First-principles data

Within r²SCAN with HSE06 band edges, a vacant O site (VO) in BaGeTeO6 in P312 (remark: further charges may be stable) is found to have a double donor level (2+/1+) above E_v of 2.30 eV, a double donor level (2+/1+) below E_c of 2.73 eV, a donor level (1+/0) above E_v of 2.40 eV and a donor level (1+/0) below E_c of 2.63 eV. An interstitial H atom (H_i) in gold aluminum telluride (AuAlTe2) in P42/m was studied in r²SCAN+rVV10 with HSE06 band edges, where its donor level (1+/0) above E_v equals 1.16 eV, its donor level (1+/0) below E_c equals 1.26 eV, its acceptor level (0/1-) above E_v equals 1.22 eV and its acceptor level (0/1-) below E_c equals 1.21 eV. Within r²SCAN with HSE06 band edges, a vacant Cu site (VCu) in LaCuOSe in P4/nmm is found to have an acceptor level (0/1-) above E_v of 0.04 eV and an acceptor level (0/1-) below E_c of 2.68 eV. Ca on Hf's site next to Sn on Hf's site in monoclinic HfO2 in P21/c was studied in HSE06 hybrid DFT (remark: the host may rearrange around Ca_Hf–Sn_Hf(0)), where its transition level (0/2-) above E_v equals 1.32 eV and its transition level (0/2-) below E_c equals 4.36 eV. Within r²SCAN with HSE06 band edges, a Cl substitutional on O (ClO) in monoclinic SrAl2O4 (site at 0.34 0.5 0.33, multiplicity 2, Wyckoff letter a) is found to have a transition level (1+/1-) above E_v of 5.06 eV and a transition level (1+/1-) below E_c of 0.89 eV. Si on Ga's site in SrGa2O4 in P21/c (site 4e at 0.26 0.61 0.93) was studied in DD-RSH-CAM (remark: further charges may be stable), where its transition level (1+/1-) above E_v equals 6.23 eV and its transition level (1+/1-) below E_c equals 0.39 eV. An Al substitutional on Zn (AlZn) in strontium zinc bismuth phosphide (Sr2ZnBiP) in P21/m was studied in r²SCAN+rVV10 with HSE06 band edges, where its donor level (1+/0) above E_v equals 0.53 eV and its donor level (1+/0) below E_c equals 0.30 eV. Within HSE06 hybrid DFT, a vacant O site (VO) in K2Zn(H2P2O7)2·2H2O in P-1 (Wyckoff site 2i, x = 0.05, y = 0.21, z = 0.77) (remark: further charges may be stable) is found to have a transition level (2+/0) above E_v of 2.95 eV and a transition level (2+/0) below E_c of 4.18 eV. Within HSE06 hybrid DFT, a Ge substitutional on Sb (GeSb) in dysprosium platinum antimonide (DyPtSb) in F-43m (remark: 4f levels left out) is found to have an acceptor level (0/1-) above E_v of 0.01 eV and an acceptor level (0/1-) below E_c of 0.76 eV. Within r²SCAN with HSE06 band edges, a Cl substitutional on O (ClO) in indium tin oxide (In4Sn3O12) in P1 (site at 0.48 0.63 0.17, multiplicity 1, Wyckoff letter a) (remark: further charges may be stable) is found to have a donor level (1+/0) above E_v of 2.74 eV and a donor level (1+/0) below E_c of 0.01 eV. A native Mo interstitial (Mo_i) in wolframite-type MgMoO4 in P2/c was studied in HSE06 hybrid DFT (remark: further charges may be stable), where its transition level (6+/5+) above E_v equals 1.06 eV, its transition level (6+/5+) below E_c equals 2.88 eV, its transition level (4+/2+) above E_v equals 1.90 eV and its transition level (4+/2+) below E_c equals 2.05 eV. Within DD-RSH-CAM, C on O's site in La2(SeO3)3 in Pnma (site 8d at 0.06 0.66 0.76) is found to have a transition level (4+/2+) above E_v of 2.15 eV, a transition level (4+/2+) below E_c of 4.41 eV, a double donor level (2+/1+) above E_v of 2.64 eV, a double donor level (2+/1+) below E_c of 3.93 eV, a donor level (1+/0) above E_v of 3.23 eV and a donor level (1+/0) below E_c of 3.33 eV. Si vacancy in SrSi6N8 in Imm2 (site 4d at 0 0.37 0.49) was studied in r²SCAN with HSE06 band edges, where its triple acceptor level (2-/3-) above E_v equals 2.84 eV, its triple acceptor level (2-/3-) below E_c equals 1.61 eV, its transition level (3-/4-) above E_v equals 4.14 eV and its transition level (3-/4-) below E_c equals 0.31 eV. Within r2SCAN meta-GGA, N on Se's site next to a vacancy of Se in zinc-blende ZnSe in F-43m is found to have a transition level (1+/1-) above E_v of 1.32 eV. Within r²SCAN with HSE06 band edges, a Cl substitutional on O (ClO) in T-YTaO4 (remark: further charges may be stable) is found to have a donor level (1+/0) above E_v of 4.39 eV and a donor level (1+/0) below E_c of 1.66 eV. Within DD-RSH-CAM, a vacant O site (VO) in PtIn6Ge2O9 in Fm-3m (at (0.5, 0.5, 0.5) on the 4b Wyckoff position) (remark: further charges may be stable) is found to have a double donor level (2+/1+) above E_v of 1.74 eV, a double donor level (2+/1+) below E_c of 1.09 eV, a donor level (1+/0) above E_v of 2.06 eV and a donor level (1+/0) below E_c of 0.78 eV. An Au substitutional on Si (AuSi) in a-Si2N2O (site-averaged) was studied in HSE06 hybrid DFT (remark: this method failed its lab check in oxides; a learned potential made the glass), where its double acceptor level (1-/2-) above E_v equals 2.43 eV and its double acceptor level (1-/2-) below E_c equals 2.25 eV. A Si substitutional on Al (SiAl) in ordered In0.25Al0.75N in Cm (site at 0.5 0 0.5, multiplicity 2, Wyckoff letter a) was studied in HSE06 hybrid DFT (remark: further charges may be stable), where its donor level (1+/0) above E_v equals 3.46 eV and its donor level (1+/0) below E_c equals 0.04 eV. Within HSE06 hybrid DFT, a Sn substitutional on Bi (SnBi) in bismuth indium oxide (Bi3InO6) in R-3 is found to have a transition level (1+/1-) above E_v of 2.20 eV and a transition level (1+/1-) below E_c of 1.18 eV. A vacant Ga site (VGa) in ZnGa4As4S in R3m (site at 0 0 0.4, multiplicity 3, Wyckoff letter a) was studied in HSE06 hybrid DFT, where its triple acceptor level (2-/3-) above E_v equals 0.84 eV and its triple acceptor level (2-/3-) below E_c equals 0.59 eV. A Nd substitutional on Hg (NdHg) in wurtzite-stannite Ag2HgSnSe4 was studied in r²SCAN+rVV10 with HSE06 band edges (remark: 4f levels left out), where its donor level (1+/0) above E_v equals 0.43 eV and its donor level (1+/0) below E_c equals 0.01 eV. The Al-C pair (AlSi–CSi) in β-Si3N4 was studied in HSE06 hybrid DFT, where its acceptor level (0/1-) above E_v equals 1.35 eV, its acceptor level (0/1-) below E_c equals 4.42 eV, its double acceptor level (1-/2-) above E_v equals 4.60 eV, its double acceptor level (1-/2-) below E_c equals 1.17 eV, its triple acceptor level (2-/3-) above E_v equals 4.68 eV and its triple acceptor level (2-/3-) below E_c equals 1.10 eV. Interstitial F in BaTiF6 in R-3m was studied in r²SCAN with HSE06 band edges, where its donor level (1+/0) above E_v equals 1.49 eV, its donor level (1+/0) below E_c equals 5.22 eV, its acceptor level (0/1-) above E_v equals 2.64 eV and its acceptor level (0/1-) below E_c equals 4.07 eV. A Bi-on-Sr antisite defect (BiSr) in strontium bismuth oxide (Sr4Bi2O9) in P21/c (on the 4e position, fractional coordinates 0.16, 0.0, 0.67) was studied in r²SCAN with HSE06 band edges (remark: further charges may be stable), where its transition level (3+/1+) above E_v equals 1.55 eV.